Calculated properties

DFT (r2SCAN) gives hexagonal SrNi3Ga2 intermetallic [P6/mmm] an energy above hull of 0.0 meV/atom, a cohesive energy of 3.96 eV/atom, a states at Fermi level of 0.25 per eV per atom, an unenhanced Sommerfeld coefficient of 3.48 mJ/(mol K²) and a density of 7.14 g/cm³.
DFT (r2SCAN) gives tetragonal YMg4Ga2 intermetallic [P42/mnm] an energy above hull of 46 meV/atom, a cohesive energy of 2.66 eV/atom, a states at Fermi level of 0.44 per eV per atom, an unenhanced Sommerfeld coefficient of 7.28 mJ/(mol K²) and a density of 3.59 g/cm³.
DFT (r2SCAN) gives tetragonal Sr2Pt3ZnAl4 intermetallic [P-4m2] an energy above hull of 37 meV/atom, a cohesive energy of 4.52 eV/atom, a states at Fermi level of 0.52 per eV per atom, an unenhanced Sommerfeld coefficient of 12.2 mJ/(mol K²), a density of 7.79 g/cm³ and a formation energy with spin-orbit coupling of -0.862 eV/atom.
r2SCAN+rVV10 gives monoclinic La4GeAs2S [P2/m] an energy above hull of 20 meV/atom, a cohesive energy of 5.56 eV/atom, a states at Fermi level of 0.13 per eV per atom, an unenhanced Sommerfeld coefficient of 2.40 mJ/(mol K²) and a density of 5.85 g/cm³.
DFT (r2SCAN) gives hexagonal titanium niobium silicide (TiNbSi) [P-62m] an energy above hull of 0.0 meV/atom, a cohesive energy of 5.98 eV/atom, a states at Fermi level of 0.59 per eV per atom, an unenhanced Sommerfeld coefficient of 4.20 mJ/(mol K²) and a density of 5.90 g/cm³.
DFT (r2SCAN) predicts that orthorhombic Y3NiAl intermetallic [Pnma] has an energy above hull of 69 meV/atom, a cohesive energy of 4.42 eV/atom, a states at Fermi level of 0.82 per eV per atom, an unenhanced Sommerfeld coefficient of 9.60 mJ/(mol K²) and a density of 4.77 g/cm³.
DFT (r2SCAN) gives tetragonal WMoSn intermetallic [I4/mmm] an energy above hull of 47 meV/atom, a cohesive energy of 5.58 eV/atom, a states at Fermi level of 0.26 per eV per atom, an unenhanced Sommerfeld coefficient of 1.83 mJ/(mol K²), a density of 11.81 g/cm³ and a formation energy with spin-orbit coupling of 0.051 eV/atom.
DFT (r2SCAN) gives hexagonal Sc4AuC2As [P-6m2] an energy above hull of 83 meV/atom, a cohesive energy of 5.55 eV/atom, a states at Fermi level of 0.56 per eV per atom, an unenhanced Sommerfeld coefficient of 10.56 mJ/(mol K²), a density of 5.96 g/cm³ and a formation energy with spin-orbit coupling of -0.846 eV/atom.
DFT (r2SCAN) gives tetragonal CrPd4 intermetallic [I4/m] an energy above hull of 11 meV/atom, a cohesive energy of 4.10 eV/atom, a states at Fermi level of 1.00 per eV per atom, an unenhanced Sommerfeld coefficient of 11.75 mJ/(mol K²) and a density of 10.75 g/cm³.
DFT (r2SCAN) gives orthorhombic La2CoNiSn4 intermetallic [Amm2] an energy above hull of 14 meV/atom, a cohesive energy of 4.40 eV/atom, a states at Fermi level of 0.32 per eV per atom, an unenhanced Sommerfeld coefficient of 6.00 mJ/(mol K²), a density of 7.61 g/cm³ and a formation energy with spin-orbit coupling of -0.614 eV/atom.
r2SCAN+rVV10 predicts that monoclinic tantalum sulfide (Ta7S12) [C2/m] has an energy above hull of 17 meV/atom, a cohesive energy of 6.26 eV/atom, a states at Fermi level of 0.39 per eV per atom, an unenhanced Sommerfeld coefficient of 17.3 mJ/(mol K²), a density of 7.78 g/cm³ and a formation energy with spin-orbit coupling of -1.239 eV/atom.
DFT (r2SCAN) predicts that monoclinic radium americium oxide (Ra5AmO6) [C2/m] has an energy above hull of 41 meV/atom, a cohesive energy of 4.76 eV/atom, a states at Fermi level of 0.42 per eV per atom, an unenhanced Sommerfeld coefficient of 12.0 mJ/(mol K²), a density of 9.24 g/cm³ and a formation energy with spin-orbit coupling of -2.542 eV/atom.
DFT (r2SCAN) predicts that orthorhombic Ba2MgAl intermetallic [Cmcm] has an energy above hull of 3 meV/atom, a cohesive energy of 2.51 eV/atom, a states at Fermi level of 0.65 per eV per atom, an unenhanced Sommerfeld coefficient of 6.12 mJ/(mol K²) and a density of 3.66 g/cm³.
DFT (r2SCAN) gives Ba3PuSb2O9 [P-3m1] an energy above hull of 72 meV/atom, a cohesive energy of 5.24 eV/atom, a states at Fermi level of 0.15 per eV per atom, an unenhanced Sommerfeld coefficient of 5.1 mJ/(mol K²), a density of 7.35 g/cm³ and a formation energy with spin-orbit coupling of -2.567 eV/atom.
DFT (r2SCAN) predicts that monoclinic manganese iron nitride (Mn9Fe2N8) [C2/m] has an energy above hull of 59 meV/atom, a cohesive energy of 4.50 eV/atom, a states at Fermi level of 0.26 per eV per atom, an unenhanced Sommerfeld coefficient of 11.8 mJ/(mol K²) and a density of 6.26 g/cm³.
DFT (r2SCAN) gives tetragonal HfTaMo intermetallic [I4mm] an energy above hull of 79 meV/atom, a cohesive energy of 6.70 eV/atom, a states at Fermi level of 1.23 per eV per atom, an unenhanced Sommerfeld coefficient of 8.67 mJ/(mol K²), a density of 13.74 g/cm³ and a formation energy with spin-orbit coupling of -0.059 eV/atom.